LuI3O9 [P21/c]
functional: DFT (PBEsol)
mean distance from the Lu site to its 9 nearest neighbours: 2.433 Å